DFT results

r2SCAN with HSE06 band edges gives substitutional gallium on the silicon site in B20 RuSi (at the defect's most favorable μ limit) a formation energy E_f of the defect with charge 0 for a Fermi level at the top of the valence band of 0.70 eV and a formation energy E_f of the defect with charge -1 for a Fermi level at the top of the valence band of 0.71 eV.

BEEF-vdW predicts that ordered MoSe1.5Te0.5 (Cm, No. 8) (remark: doubtful: it includes the strain energy of another functional's geometry) has a total energy with respect to the Pm-ordered phase of 23.61 meV atom⁻¹.

r2SCAN predicts that RhBiSb (P21/c, No. 14) has an orbital-resolved DOS at EF for Rh 4d (eV⁻¹ per Rh atom) of 0.14, an orbital-resolved DOS at EF for Bi 6s (eV⁻¹ per Bi atom) of 0.012, an orbital-resolved DOS at EF for Bi 6p (eV⁻¹ per Bi atom) of 0.10, an orbital-resolved DOS at EF for Sb 5s (eV⁻¹ per Sb atom) of 0.020 and an orbital-resolved DOS at EF for Sb 5p (eV⁻¹ per Sb atom) of 0.089.

r2SCAN gives V6CrCo (Cmmm, No. 65) a ΔHf of -0.04 eV/atom.

r2SCAN+rVV10 gives Ra6S5 (C2/m, No. 12) a plasma frequency ωp of 0.89 eV, a Fermi velocity vF (rms) of 1.86 ×10⁵ m/s, a ρ·λ of 128 ×10⁻¹⁶ Ω m², a minimum plasma energy ħω_p of 0.82 eV, a maximum plasma frequency of 0.99 eV and a product of resistivity and electron mean free path along the most favourable axis of 96.5 ×10⁻¹⁶ Ω m².

r2SCAN+rVV10 shifted to the HSE06 gap gives C14H14N2S3 (P-1, No. 2) an index of refraction at 25° to the a-axis for a wavelength of 589 nm of 1.76, a refractive index at 45° from [001] at a wavelength of 589 nm of 1.92 and a refractive index at 589 nm in a direction 38° from the b axis of 2.54.

r2SCAN gives CaMnOS (P63mc, No. 186) a Vzz(S) of -0.35 ×10²¹ V/m², a ηQ(S) of 0.48, a size of the S NMR quadrupolar coupling CQ of 0.589 MHz and a S NQR frequency ν_NQR (highest line) of 0.306 MHz.

r2SCAN+U predicts that CuMn3Cr2(PO4)6 (P1, No. 1) has an occupation n_3d per Cu atom of 9.1, a centroid of the occupied Cu 3d PDOS (E_VBM = 0) of -3.73 eV, an occupation n_3d per Mn atom of 4.8, a centroid of the occupied Mn 3d PDOS (E_VBM = 0) of -4.28 eV, an occupation n_3d per Cr atom of 4.0 and a centroid of the occupied Cr 3d PDOS (E_VBM = 0) of -3.31 eV.

r2SCAN+rVV10 gives La4S3 (R-3m, No. 166) an ε′(633 nm) of -3.2 and a dielectric loss factor ε″ at 633 nm wavelength of 4.4.

r2SCAN+rVV10 with HSE06 band edges predicts that orthorhombic Sr2Si(001) on top of trigonal Sm2O2S(01-11) (remark: 4f levels left out) has a valence band offset ΔEv (positive if lower in Sm2O2S) of 2.60 eV and a conduction band offset ΔEc (positive if lower in Sm2O2S) of -0.55 eV.

r2SCAN with HSE06 band edges predicts that substitutional tin on the gallium site in OsGa3 (P42/mnm, No. 136) (Wyckoff site 8j, x = 0.35, y = 0.35, z = 0.27, optimal growth conditions for forming the defect) (remark: further charges may be stable) has a formation energy ΔEf with the Fermi level at the center of the bandgap of 0.29 eV.

r2SCAN predicts that CuSi2P3 (Imm2) has a Vzz(Cu) of 3.07 ×10²¹ V/m², a ηQ(Cu) of 0.39, a size of the Cu NMR quadrupolar coupling CQ of 16.3 MHz, a Cu NQR frequency ν_NQR (highest line) of 8.35 MHz, a Vzz(Si) of -2.04 ×10²¹ V/m² and a ηQ(Si) of 0.03.

r2SCAN+rVV10 with HSE06 band edges predicts that an indium vacancy defect in CdInAsS (R3m, No. 160) (remark: further charges may be stable) has a (+/2-) level relative to the valence band maximum of 0.76 eV and a (+/2-) level's depth below the conduction band minimum of 0.15 eV.

r2SCAN predicts that a (100) slab of orthorhombic Sc2W3O12 has a surface IP of 8.49 eV.

r2SCAN predicts that MnNi5Ge (P4/mmm) has a CIELAB lightness of 83, a CIE 1976 a* coordinate of -2, a b* of 3 and a chroma (C*ab) of 4.

r2SCAN with HSE06 band edges predicts that a lutetium interstitial in LuNbO4 (P2/c, No. 13) has a zero-phonon line (ZPL) for hole capture at q = +2 of 3.39 eV, a relaxation energy E_rel (hole capture, initial charge +2) of 0.44 eV, an avg. phonon energy (h⁺ capture at q = +2) of 69 meV, a lower bound on the electron–phonon coupling strength (Huang–Rhys S) for hole capture at defect charge +2 of 6.4, a classical barrier ΔEb for non-radiative hole capture in the +2 charge state of 4.96 eV and a PL peak position for radiative hole capture by the +2 charge state of 2.95 eV.

r2SCAN shifted to the HSE06 gap gives LaMg2CrH8 (P-3m1, No. 164) a computed blueshift of the absorption onset from the bandgap of 0.83 eV, a threshold energy for direct absorption of 10 per micrometer of 2.03 eV, an α at 589 nm (direct transitions only) of 14 per μm and an ideal solar cell efficiency η (thickness L = 0.5 μm, direct absorption) of 11.3 %.

r2SCAN gives amorphous CoTaSi (atomic ratio Co:Ta:Si = 72:10:18) (remark: a learned potential made the glass) a mass per unit volume of 9.41 g/cm3.

HSE06 predicts that ZrRh2Au (P4/mmm, No. 123) has an electronic DOS in a window of about ±0.2 eV centered on the Fermi energy of 0.671 states/eV per atom, an average band velocity magnitude at EF of 3.792 10⁵ m/s, a polycrystalline shear modulus in the Voigt-Reuss-Hill approximation of 97.71 GPa, a modulus of elasticity (Hill average) of 254.3 GPa, an elastic constant C11 of 301.6 GPa and an elastic constant C12 of 171.2 GPa.

HSE06 predicts that ordered In0.5Ga0.5As0.25Sb0.75 (Pm, No. 6) has a computed band-gap energy of 0.00 eV.

MS2 gives γ-WO3 a ΔHf of -2.13 eV/atom. Measurements on WO3 (P21/c) find a formation enthalpy of -2.1839 eV/atom (298 K, yellow form).

r2SCAN predicts that PdIn4 (I4/mmm, No. 139) has a shortest Pd–In distance of 2.76 Å.

r2SCAN+rVV10 gives KHg2NpBr8 (P-1) a net magnetization of 0.33 μB/atom.

r2SCAN predicts that La2Ni8Sb (Amm2) has a product of resistivity and electron mean free path along the least favourable axis of 59.9 ×10⁻¹⁶ Ω m².

r2SCAN gives Y3RhPd2InSn2 (Amm2) a reflection dip wavelength λ_dip of 440 nm and a reflectance R(λ_dip) of 46 %.

r2SCAN+rVV10 predicts that Ba3Y3ScTe8 (R-3m) has a Vzz(Ba) of -4.54 ×10²¹ V/m², a ηQ(Ba) of 0.21, a size of the Ba NMR quadrupolar coupling CQ of 25.9 MHz, a Ba NQR frequency ν_NQR (highest line) of 13.1 MHz, a Vzz(Y) of 0.84 ×10²¹ V/m² and a ηQ(Y) of 0.18.

r2SCAN+rVV10 predicts that a (131) slab of CsCu2Br3 (Cmcm, No. 63) (Cu-terminated, with Br beneath) has a direction-averaged surface stress (tensile positive) of 0.0 N/m.

r2SCAN+rVV10 predicts that C28H28Cl6Fe2N4O2S2 (P-1) has an occupation n_2p per N atom of 3.4, a centroid of the occupied N 2p PDOS (E_VBM = 0) of -6.44 eV, an occupation n_1s per H atom of 0.6, a centroid of the occupied H 1s PDOS (E_VBM = 0) of -7.02 eV, an occupation n_3d per Fe atom of 6.7 and a centroid of the occupied Fe 3d PDOS (E_VBM = 0) of -0.56 eV.

the Bethe-Salpeter equation (on r2SCAN's bands) gives baddeleyite-type TiO2 a Bethe-Salpeter binding energy Eb of the first singlet exciton of 0.358 eV, an energy offset ΔE of the lowest optically bright exciton from the lowest singlet state of 0.000 meV, an energy of the first non-dark singlet exciton relative to the lowest singlet of 0.000 meV, a total oscillator strength of the lowest bright exciton of 1.07 per nm³, a polarization-maximized oscillator strength of the lowest bright excitonic transition of 3.2 per nm³ and a singlet–triplet exchange splitting of the lowest exciton of 30.5 meV. Measurements on TiO2 (rutile, P42/mnm) find an exciton binding energy of 4 meV.

r2SCAN+rVV10 with HSE06 band edges gives S vacancy in Sb2S3 (C2/m) (site 4i at 0.43 0 0.15) (remark: further charges may be stable) a number of unpaired electrons per defect of charge +2 of 0.00, a number of unpaired electrons per defect of charge +1 of 1, a number of unpaired electrons per defect of charge 0 of 0.00 and a number of unpaired electrons per defect of charge -2 of 0.00.

r2SCAN+rVV10 predicts that Pb2SICl (P3m1, No. 156) has a formation energy relative to the convex hull of 76 meV atom⁻¹, an atomisation energy per atom of 3.26 eV/atom, a theoretical density of 6.27 g/cm3 and a DFT+SOC formation energy of -0.750 eV/atom.

r2SCAN predicts that tetragonal Lu2Ge2O7 has a highest polar longitudinal optical phonon frequency of 912 cm-1.